First-principles data

Cl6CrKV (P-31c, no. 163); r2SCAN+U+rVV10; average spin moment m_s per Cr site including the moments it induces: 3 Bohr magnetons; average spin moment m_s per V site including the moments it induces: 3 Bohr magnetons
O6Se2Sn (P2_1/c, no. 14); r²SCAN; % change in a per 1% change in cell volume: 0.34; percentage b-axis strain at 1% volumetric strain: 0.22; Δc/c_0 in percent at a ΔV/V_0 of 1%: 0.71
La2Zn4Ge3Si (P-4m2); r²SCAN; interband ε_2 at 3 eV: 19; interband ε_2 at 5 eV: 6.9
N8Si5Zr (F-43m, no. 216); PET-OMat-S (machine-learned potential); bulk modulus B_0: 269 GPa
HfPt2Sc2 (P-3m1, no. 164); PET-MAD-S 1.6 (machine-learned potential); modulus of rigidity (Hill average): 49.27 GPa; modulus of elasticity (Hill average): 130.8 GPa; stiffness matrix element C11: 199.4 GPa; stiffness matrix element C12: 102.2 GPa; stiffness matrix element C13: 93.87 GPa; stiffness matrix element C33: 162.4 GPa
B3Be8Li3O16Zn2 (Pc, no. 7), (0 1 0) face; r²SCAN; surface energy: 0.99 J/m2
CsRbP3 (Fmmm); r2SCAN+rVV10; calculated minimum direct energy gap: 0.98 eV
Cs2CaF4 (I4/mmm); r²SCAN (remark: without LO-TO splitting); highest optical phonon frequency at Γ: 392 1/cm
ordered AlP0.5Sb0.5 (Fdd2, no. 43), ordered I-4 structure; WC; calculated VBM–CBM gap: 1.12 eV
Pd2SbTe2 (C2/m, no. 12); r²SCAN; hyperbolic spectral bandwidth Δ(ħω): 0.00 eV; avg. Im ε_inter for λ from 800 to 2500 nm: 43
LaRuInH2 (P63/mmc); r²SCAN; atomic volume: 16.0 A^3/atom
Ba3Cr2MoO9 (P63/mmc); r2SCAN+U; average Bader charge of Ba: 1.60 e; average Bader charge of Cr: 1.83 e; average Bader charge of Mo: 2.84 e; average Bader charge of O: -1.26 e
RbFe(SO4)2 (P-3); r2SCAN+U; number of 4p electrons per rubidium atom in filled states: 6.0; VBM-referenced center of mass of the occupied Rb 4p partial DOS: -7.87 eV; number of 3d electrons per iron atom in filled states: 5.6; VBM-referenced center of mass of the occupied Fe 3d partial DOS: -5.83 eV; number of 3p electrons per sulfur atom in filled states: 1.2; VBM-referenced center of mass of the occupied S 3p partial DOS: -6.03 eV
Fm-3m LaN(100) on Fm-3m Mg2Si(111); r2SCAN+rVV10; interfacial work of separation: 1.23 J/m2; shortest nearest-neighbour distance across the interface: 2.08 Å; interface dipole potential step ΔV: -0.92 eV
CaNiS3Y (Cmcm, no. 63); r2SCAN + SOC; Ni orbital moment for magnetization along the c axis: 0.107 Bohr magnetons; m_orb(Ni) for M ∥ b: 0.054 Bohr magnetons
Ba3SnO(110)/Bi4Ge3O12(110) interface; r2SCAN+rVV10 (remark: this method failed a lab check: work of separation); interfacial work of separation: 1.98 J/m2
Nb2Se3(10-1)/WC(10-10) interface; r2SCAN+rVV10; interfacial work of separation: 0.847 J/m2; shortest nearest-neighbour distance across the interface: 2.01 Å; Φ(film) − Φ(substrate): -0.609 eV
Ca2Ge3MnNi4 (C222, no. 21), substitutional strontium impurity at the calcium site, on 1 of 6 sublattice sites; GGA-PBEsol (remark: not the ground state); substitutional energy: 0.40 eV
Ga11AlO18 (Cm); r2SCAN+rVV10; bulk modulus B_0: 188 GPa
SnTe(111)/GeSb2Te4(0001) interface; r2SCAN+rVV10; interfacial work of separation: 0.45 J/m2; shortest nearest-neighbour distance across the interface: 3.27 Å
Ag2Ta2Se5S (Cm); GGA-PBEsol; electronic DOS in a window of about ±0.2 eV centered on the Fermi energy: 0.085 states/eV per atom
BaSc2S4 (Cmcm); r²SCAN; F_vib including zero-point energy at 50 K: 37 meV/atom; F_vib including zero-point energy at 100 K: 34 meV/atom; F_vib including zero-point energy at 200 K: 18 meV/atom; F_vib including zero-point energy at 298 K: -8 meV/atom; F_vib including zero-point energy at 600 K: -130 meV/atom; F_vib including zero-point energy at 1000 K: -350 meV/atom
rock-salt CTi (Fm-3m, no. 225), conduction-band electrons; r2SCAN + SOC (remark: The undoped crystal's own electrons and holes change the coefficient by 10 μV/K or more up to 10²¹ per cm³ at 300 K, up to 10²¹ at 600 K and up to 10²¹ at 900 K, and the second set's often at heavier doping and lower temperature too. Those values hang on the overlap, and on giving electrons and holes the same relaxation time. r2SCAN can close a real gap. HSE06 gives these bands no gap); thermopower at 300 K for a doping level of 1e+18 cm⁻³: -5 uV/K; thermopower at 300 K for a doping level of 1e+19 cm⁻³: -5 uV/K; thermopower at 300 K for a doping level of 1e+20 cm⁻³: -5 uV/K; thermopower at 300 K for a doping level of 1e+21 cm⁻³: -6 uV/K
AgLaTe2 (P2_1/c, no. 14); r2SCAN+rVV10; shear modulus: 22.0 GPa; Young's modulus E: 57.1 GPa; negative ratio of transverse to axial strain: 0.30; crystallographic density D_x: 7.01 g/cm³; bulk modulus: 45.0 GPa; A^U: 0.58